Simulation summary

[r2SCAN+rVV10] BaPd₃ZnSi₄ (#63): volumetric mass density = 6.58 g/cm^3, crystal binding energy relative to isolated atoms = 4.55 eV per atom, electronic density of states at the Fermi level N(EF) = 0.28 per eV per atom
[r²SCAN] Fe₁₁Co₃Au₂ (#221): volumetric mass density = 9.82 g/cm^3, crystal binding energy relative to isolated atoms = 4.49 eV per atom, electronic density of states at the Fermi level N(EF) = 0.49 per eV per atom
[r²SCAN] Hf₂SbO₆ (#2): volumetric mass density = 8.38 g/cm^3, signed distance to the hull of all other phases (positive above) = 92 meV/atom, crystal binding energy relative to isolated atoms = 6.53 eV per atom
[GGA-PBEsol] Li₂IBr (#123): volumetric mass density = 3.988 g/cm^3, mean nearest-neighbour distance = 2.831 angstrom, average distance between Br and its 6 nearest neighbours = 2.843 angstrom, average distance between I and its 6 nearest neighbours = 2.843 angstrom
[r²SCAN] Ba₂AuAs (#166): volumetric mass density = 5.97 g/cm^3, signed distance to the hull of all other phases (positive above) = 65 meV/atom, crystal binding energy relative to isolated atoms = 3.69 eV per atom
[r2SCAN+rVV10] Na₂CaTeBr₂ (#139): volumetric mass density = 3.62 g/cm^3, signed distance to the hull of all other phases (positive above) = 38 meV/atom, crystal binding energy relative to isolated atoms = 3.46 eV per atom
[r²SCAN] V₆GaSb (#200): volumetric mass density = 7.29 g/cm^3, crystal binding energy relative to isolated atoms = 4.41 eV per atom, electronic density of states at the Fermi level N(EF) = 1.29 per eV per atom
[GGA-PBE] NiGa₂S₄ (#164): volumetric mass density = 3.60 g/cm^3, signed distance to the hull of all other phases (positive above) = 29 meV/atom, crystal binding energy relative to isolated atoms = 3.74 eV per atom
[GGA-PBE] calcite-type TmBO₃: volumetric mass density = 6.51 g/cm^3, signed distance to the hull of all other phases (positive above) = 18 meV/atom
[r²SCAN] LuHfAu₄ (#123): volumetric mass density = 16.63 g/cm^3, crystal binding energy relative to isolated atoms = 4.83 eV per atom, electronic density of states at the Fermi level N(EF) = 0.224 per eV per atom
[r2SCAN+rVV10] cubic PbHfO₃ (#221): volumetric mass density = 10.29 g/cm^3, signed distance to the hull of all other phases (positive above) = 52 meV/atom, crystal binding energy relative to isolated atoms = 6.44 eV per atom
[r²SCAN] VWC2 (P63/mmc): volumetric mass density = 10.78 g/cm^3, signed distance to the hull of all other phases (positive above) = 169 meV/atom, crystal binding energy relative to isolated atoms = 7.19 eV per atom, electronic density of states at the Fermi level N(EF) = 0.21 per eV per atom
[r²SCAN] Na₂PtO₃ (#70): volumetric mass density = 7.20 g/cm^3, signed distance to the hull of all other phases (positive above) = -108 meV/atom, crystal binding energy relative to isolated atoms = 4.06 eV per atom
[r²SCAN] CuPS₃ (#136): volumetric mass density = 3.00 g/cm^3, signed distance to the hull of all other phases (positive above) = -7 meV/atom, crystal binding energy relative to isolated atoms = 3.54 eV per atom
[r²SCAN] Pd2Tl (Pnma): volumetric mass density = 13.27 g/cm^3, signed distance to the hull of all other phases (positive above) = 19 meV/atom, electronic density of states at the Fermi level N(EF) = 0.42 per eV per atom
[r2SCAN+rVV10] Tc₂OBr₄Cl₂ (#12): volumetric mass density = 4.62 g/cm^3, signed distance to the hull of all other phases (positive above) = 85 meV/atom, crystal binding energy relative to isolated atoms = 3.55 eV per atom
[GGA-PBE] ReO₃ (#191): volumetric mass density = 6.59 g/cm^3, signed distance to the hull of all other phases (positive above) = 70 meV/atom, crystal binding energy relative to isolated atoms = 5.90 eV per atom, electronic density of states at the Fermi level N(EF) = 0.57 per eV per atom; vs expt.: ReO3 (Pm-3m): density = 7.4 g/cm³
[r²SCAN] CeFe₂Ni₂Si (#65): volumetric mass density = 7.66 g/cm^3, signed distance to the hull of all other phases (positive above) = 97 meV/atom, crystal binding energy relative to isolated atoms = 4.89 eV per atom, electronic density of states at the Fermi level N(EF) = 0.84 per eV per atom
[r²SCAN] EuMn₂Si₂ (#139): volumetric mass density = 5.89 g/cm^3, signed distance to the hull of all other phases (positive above) = -61 meV/atom, crystal binding energy relative to isolated atoms = 4.14 eV per atom
[GGA-PBE] Heusler Cu2ZrAl (Fm-3m): volumetric mass density = 6.67 g/cm^3, signed distance to the hull of all other phases (positive above) = -4 meV/atom, crystal binding energy relative to isolated atoms = 4.54 eV per atom, electronic density of states at the Fermi level N(EF) = 0.33 per eV per atom
[r²SCAN] KAlSi2S6 (P1): volumetric mass density = 2.25 g/cm^3, signed distance to the hull of all other phases (positive above) = 11 meV/atom, crystal binding energy relative to isolated atoms = 4.23 eV per atom
[r²SCAN] Ac₂HgCdIn₂Ga₄ (#115): volumetric mass density = 8.76 g/cm^3, crystal binding energy relative to isolated atoms = 2.97 eV per atom, electronic density of states at the Fermi level N(EF) = 0.21 per eV per atom
[r²SCAN] LaAu₂Ge₂ (#139): volumetric mass density = 10.75 g/cm^3, signed distance to the hull of all other phases (positive above) = -17 meV/atom, crystal binding energy relative to isolated atoms = 4.35 eV per atom, electronic density of states at the Fermi level N(EF) = 0.27 per eV per atom
[r²SCAN] Lu3Th (Pm-3m): volumetric mass density = 10.49 g/cm^3, signed distance to the hull of all other phases (positive above) = 50 meV/atom, crystal binding energy relative to isolated atoms = 4.68 eV per atom, electronic density of states at the Fermi level N(EF) = 1.27 per eV per atom
[r2SCAN+rVV10] Cs2NaInI6 (Fm-3m): volumetric mass density = 4.52 g/cm^3, signed distance to the hull of all other phases (positive above) = 27 meV/atom, crystal binding energy relative to isolated atoms = 2.65 eV per atom
[r2SCAN+rVV10] BiSbF6 (Pm): volumetric mass density = 6.47 g/cm^3, signed distance to the hull of all other phases (positive above) = 30 meV/atom, crystal binding energy relative to isolated atoms = 3.89 eV per atom
[r²SCAN] Sc₄Ni₃ (#139): volumetric mass density = 4.94 g/cm^3, signed distance to the hull of all other phases (positive above) = 24 meV/atom, crystal binding energy relative to isolated atoms = 4.68 eV per atom, electronic density of states at the Fermi level N(EF) = 0.79 per eV per atom
[GGA-PBE] NiV₂Se₄ (#12): volumetric mass density = 6.53 g/cm^3, signed distance to the hull of all other phases (positive above) = 23 meV/atom, crystal binding energy relative to isolated atoms = 4.31 eV per atom, electronic density of states at the Fermi level N(EF) = 0.82 per eV per atom
[GGA-PBEsol] fluorite-type TiH₂: volumetric mass density = 3.96 g/cm^3, electronic density of states at the Fermi level N(EF) = 0.67 per eV per atom; vs expt.: density = 3.75 g/cm³ (fcc)
[r2SCAN+rVV10] Ba₂ZnTeO₆ (#166): volumetric mass density = 6.72 g/cm^3, signed distance to the hull of all other phases (positive above) = 8 meV/atom, crystal binding energy relative to isolated atoms = 4.86 eV per atom
[r²SCAN] Fe₃AlO₆ (#148): volumetric mass density = 5.00 g/cm^3, signed distance to the hull of all other phases (positive above) = 33 meV/atom, crystal binding energy relative to isolated atoms = 5.52 eV per atom
[r2SCAN+rVV10] Rb₂Mn₃Cl₈ (#164): volumetric mass density = 2.58 g/cm^3, signed distance to the hull of all other phases (positive above) = 123 meV/atom, crystal binding energy relative to isolated atoms = 3.52 eV per atom